Calculated properties

formula & symmetry & case & functional & result \\
\hline
In$_{2}$SiS$_{3}$ & P$\bar{1}$ & scheme: MBD-FI, parts: layers & HSE06 without dispersion (on r²SCAN+rVV10's structures) & exfoliation energy (HSE06, no vdW correction) 2.8 meV/Å² \\
Cd2Hg2Zn4SeS7 & Pm & - & M06-SX & computed E$_{gap}$ 1.85 eV \\
m-zirconium(IV) oxide & - & aluminum dopant on a zirconium site paired with a tantalum dopant on a zirconium site & PBE0 & binding energy of the complex (> 0 is attractive) for (Al$_{Zr}$–Ta$_{Zr}$)$^{+1}$ formed from Al$_{Zr}^{0}$ + Ta$_{Zr}^{+1}$ 0.15 eV; binding energy of the complex (> 0 is attractive) for (Al$_{Zr}$–Ta$_{Zr}$)$^{0}$ formed from Al$_{Zr}^{-1}$ + Ta$_{Zr}^{+1}$ 0.38 eV; binding energy of the complex (> 0 is attractive) for (Al$_{Zr}$–Ta$_{Zr}$)$^{-1}$ formed from Al$_{Zr}^{-1}$ + Ta$_{Zr}^{0}$ 0.14 eV \\
ScIn$_{3}$O$_{3}$ & C2/m & - & r2SCAN meta-GGA & E$_{form}$ -1.80 eV per atom \\
Tl$_{2}$NpPu$_{2}$S$_{6}$ & C2/m & - & r²SCAN+rVV10 & total magnetic moment per atom 1.18 μB per atom \\
Ba$_{7}$Sr$_{5}$Mo$_{4}$N$_{16}$ & P2$_{1}$ & - & r2SCAN meta-GGA & density-of-states mass of conduction electrons 1.8 m0; effective conduction band density of states (300 K) 6.1e+19 cm⁻³; ΔE to next CB 0.05 eV; hole effective mass 7.4 m0; m$_{h}$* (DOS) 6.2 m0; effective valence band density of states (300 K) 3.9e+20 cm⁻³ \\
Zr$_{4}$PdCu$_{3}$ & Cm & (22$\bar{1}$) surface & r2SCAN meta-GGA & specific surface energy 1.67 J/m² \\
monoclinic GeP & C2/m & - & r²SCAN+rVV10 shifted to the HSE06 gap & n(0) 3.38; optical dielectric constant 11.4; refractive index at a wavelength of 589 nm 3.94; long-wavelength Δn 0.043; birefringence Δn at 589 nm 0.157; direct absorption onset at α = 1 μm⁻¹ 1.63 eV \\
raspite-type lead tungsten oxide & - & evaluated at temperature T = 300 K & r2SCAN meta-GGA & intragrain lattice thermal conductivity along a for a grain size of 100 nm 1.1 W m⁻¹ K⁻¹; intragrain lattice thermal conductivity along b for a grain size of 100 nm 1.5 W m⁻¹ K⁻¹; κ$_{L}$ along c in a single 100 nm grain 0.83 W m⁻¹ K⁻¹ \\
L12 ScRh$_{3}$ & - & (111) surface, 9.0-Å-thick slab & HSE06 hybrid DFT & DOS near E$_{F}$ (about ±0.2 eV) 0.571 states/eV per atom \\
KScMo3O8 & P63mc & - & r²SCAN+U & elastic shear modulus 33 GPa; E 83 GPa \\
GdMn$_{3}$V$_{4}$O$_{12}$ & R$\bar{3}$ & - & HSE06 hybrid DFT & optical dielectric constant 7.25; real part of the refractive index 2.69; birefringence magnitude 0.061; below-bandgap Fresnel reflectance 0.210; electronic polarizability 33.3 Å³ per formula unit \\